{"compound": "trigonal Te", "space_group": "P3121", "method": "PBEsol", "cell volume V (3 atoms) [Å³]": 96.07, "volume per atom [Å³]": 32.02}
{"compound": "Sr₅Zn₂Ga₅", "space_group": "C2/m, #12", "method": "r2SCAN", "cell volume V [Å³]": 677.3, "number of atoms in the cell": 24}
{"compound": "Pr2PtS5", "space_group": "Pbam", "method": "r2SCAN", "cell volume V [Å³]": 341.0, "number of atoms in the cell": 16}
{"compound": "BaGa", "space_group": "C2/m, #12", "method": "PBEsol", "cell volume V [Å³]": 297.4, "number of atoms in the cell": 8}
{"compound": "Ir2Zn3Sn5", "space_group": "P21", "method": "r2SCAN", "cell volume V (20 atoms) [Å³]": 411.8}
{"compound": "SnSiO₄", "space_group": "P-42₁m, #113", "method": "LDA", "cell volume V [Å³]": 114.8, "number of formula units Z": 2, "volume per atom [Å³]": 9.570}
{"compound": "MoO2", "space_group": "Fm-3m", "method": "MACE-MPA-0 (machine-learned potential)", "cell volume V (Z = 4) [Å³]": 128.6}
{"compound": "FrK2AgAu2As2", "space_group": "C2/m", "method": "r2SCAN", "cell volume V (16 atoms) [Å³]": 471.5}
{"compound": "HgGaBSe₄", "space_group": "I-4, #82", "method": "r2SCAN+rVV10", "cell volume V [Å³]": 311.5, "number of atoms in the cell": 14, "volume per atom [Å³]": 22.25}
{"compound": "RbCu₂SnCl₈", "space_group": "P-1, #2", "method": "r2SCAN+rVV10", "cell volume V (Z = 1) [Å³]": 315.0, "volume per atom [Å³]": 26.25}
{"compound": "Hf₂Nb₃", "space_group": "Fmmm, #69", "method": "PBE", "cell volume V (Z = 4) [Å³]": 392.3}
{"compound": "In₃Ga₃N₃PAs₂", "space_group": "P1, #1", "method": "PET-OMAD-S (machine-learned potential)", "cell volume V (Z = 1) [Å³]": 221.4, "volume per atom [Å³]": 18.45}